First-principles data

orthorhombic YAgSe2 (yttrium silver selenide) in P2_12_12_1, #19 by DFT (r2SCAN) → cell volume V 399.0 Å³, number of atoms in the cell 16
orthorhombic HfSn3O8 (hafnium tin oxide) in Cmmm, #65 by DFT (PBE) → volume of the conventional unit cell (24 atoms) 311.7 Å³
Sr2LiAgIn4Sn2 in Amm2 by DFT (PBEsol) → volume of the unit cell 520.1 Å³, number of formula units Z 2, volume per atom 26.01 Å³
cubic Hg3PbSe4 (mercury lead selenide) in P-43m, #215 by PET-OMAD-S (machine-learned potential) → cell volume V 248.9 Å³, number of formula units Z 1, volume per atom 31.12 Å³
GaNbO4 in P2/c by MACE-MPA-0 (machine-learned potential) → conventional cell volume 133.4 Å³, number of formula units Z 2
trigonal Ti2SnO6 (titanium tin oxide) in P-31m, #162 by revTPSS → unit cell volume 99.10 Å³, number of formula units Z 1
triclinic LaNbSe4 (lanthanum niobium selenide) in P-1, #2 by r²SCAN+rVV10 → volume of the conventional unit cell (72 atoms) 1763 Å³
tetragonal Ca2GaSnN3 (calcium gallium tin nitride) in P4/nmm, #129 by DFT (r2SCAN) → volume of the conventional unit cell 217.6 Å³, number of atoms in the cell 14
tetragonal intermetallic Fe2CoPd2 in I4mm, #107 by DFT (PBEsol) → cell volume 127.0 Å³, number of atoms in the cell 10, volume per atom 12.70 Å³
monoclinic RbPbTaS4 (rubidium lead tantalum sulfide) in P2_1/m, #11 by r²SCAN+rVV10 → cell volume V 408.9 Å³, number of formula units Z 2
monoclinic YMn3O6 (yttrium manganese oxide) in C2/m, #12 by r²SCAN+U+rVV10 → unit cell volume 249.8 Å³, number of atoms in the cell 20
cubic TlAg3VSe4 (thallium silver vanadium selenide) in P-43m, #215 by r²SCAN+rVV10 → unit-cell volume (9 atoms) 250.4 Å³
orthorhombic SrCa2Co3N3 (strontium calcium cobalt nitride) in Cmmm, #65 by DFT (r2SCAN) → unit cell volume (18 atoms) 284.8 Å³
W5Mo3 in P4/mmm by DFT (r2SCAN) → volume of the conventional unit cell 126.3 Å³, number of formula units Z 1, volume per atom 15.79 Å³
tetragonal PbGe (lead germanide) in I-4m2, #119 by DFT (PBE) → volume of the conventional unit cell 105.6 Å³, number of formula units Z 2
rhombohedral Al6Si5 (aluminum silicide) in R-3c, #167 by hybrid DFT (HSE06) → volume of the unit cell (hexagonal axes, 66 atoms) 1264 Å³